Computed values

PBE+D3(BJ) predicts that rocksalt mercury monoxide has a cell volume (Z = 4) of 116.8 Å³. PET-OMat-S (machine-learned potential) predicts that Ta₂ZrN₃ in #12 has a cell volume of 270.0 Å³, a number of formula units Z of 4 and a volume per atom of 11.25 Å³. DFT (PBE) gives Zr4Fe6CoSi6 in Im-3m a cell volume of 468.9 Å³ and a number of atoms in the cell of 34. hybrid DFT (HSE06) predicts that CoBr₂ (cobaltous bromide) in #33 has a cell volume (12 atoms) of 396.0 Å³ and a volume per atom of 33.00 Å³. DFT (PBEsol) predicts that VZrF₆ in #139 has a cell volume of 263.4 Å³ and a number of formula units Z of 2. DFT (PBEsol) gives AgCaI₂Br in #5 a cell volume of 643.4 Å³ and a number of formula units Z of 4. DFT (r2SCAN) predicts that V₂BC in #63 has a cell volume of 145.4 Å³ and a number of formula units Z of 4. DFT (r2SCAN) predicts that Ni₃Fe in #62 has a cell volume of 173.8 Å³ and a number of atoms in the cell of 16. DFT (PBEsol) predicts that ZnMn in #221 has a cell volume (2 atoms) of 25.42 Å³. PET-OMATPES (a learned potential that was trained on r2SCAN), at its own relaxed structure and not DFT's gives antifluorite Rb2O in Fm-3m a cell volume (Z = 4) of 307.4 Å³. MACE-MPA-0 (machine-learned potential) predicts that Na2Cu2CrTe4 in C2/m has a cell volume of 449.8 Å³ and a number of formula units Z of 2. r2SCANh gives Cu₃LuO₃ in #204 a cell volume of 705.0 Å³ and a number of formula units Z of 8. MACE-MPA-0 (machine-learned potential) predicts that Bi₂Ba₂O₂Te₃ in #12 has a cell volume (18 atoms) of 566.3 Å³. DFT (r2SCAN) predicts that KHgCl3 in Pm-3m has a cell volume (5 atoms) of 146.9 Å³. DFT (PBEsol) predicts that PtZrGe₂Si₂ in #5 has a cell volume of 193.8 Å³ and a number of atoms in the cell of 12. DFT (LDA) gives Ni₃Li₂Si in #166 a cell volume (hexagonal axes, Z = 3) of 209.4 Å³. MACE-MPA-0 (machine-learned potential) predicts that Cr2PtB2 in Immm (remark: not the ground state) has a cell volume of 102.2 Å³ and a number of formula units Z of 2. MS-PBEl gives AlIn₃N₄ in #160 a cell volume (hexagonal axes) of 349.1 Å³ and a number of formula units Z of 3. hybrid DFT (HSE06) gives LaO(O2) in Cmcm a cell volume of 215.8 Å³ and a number of formula units Z of 4. DFT (PBEsol) predicts that wurtzite aluminium arsenide (remark: doubtful) has a cell volume (Z = 2) of 91.68 Å³. DFT (LDA) gives AsSb₃Se₂Te₄ in #160 a cell volume (hexagonal axes, 30 atoms) of 841.9 Å³. DFT (PBEsol) gives V₃SnC₂Ge₂ in #25 a cell volume of 134.0 Å³ and a number of atoms in the cell of 8. DFT (PBE) gives LaAlO₃ (lanthanum aluminium oxide) in #156 a cell volume (15 atoms) of 192.8 Å³. DFT (PBE) gives Ca2LaTaO6 in I4/m a cell volume (Z = 2) of 296.0 Å³ and a volume per atom of 14.80 Å³. PBEsol+D3(BJ) gives AlGaAs₂ in #156 a cell volume (4 atoms) of 89.46 Å³. r2SCAN+rVV10 gives Al₂K₃P₃ in #11 a cell volume of 402.7 Å³ and a number of formula units Z of 2. DFT (r2SCAN) predicts that Pt (platinum) in #225 has a cell volume (4 atoms) of 61.18 Å³. DFT (PBE) predicts that Hf₂Sm₂O₇ in #227 has a cell volume (88 atoms) of 1210 Å³ and a volume per atom of 13.75 Å³. DFT (r2SCAN) gives Ru5GeSi4 in P4/mmm a cell volume of 126.1 Å³ and a number of atoms in the cell of 10. r2SCAN+D3(BJ) gives NbO₂ (niobium(IV) oxide) in #187 a cell volume (Z = 4) of 146.8 Å³. DFT (r2SCAN) gives WTa₂O₈ in #8 a cell volume (Z = 2) of 304.0 Å³. DFT (PBE) gives cubic strontium titanium trioxide in #221 a cell volume of 61.22 Å³ and a number of formula units Z of 1.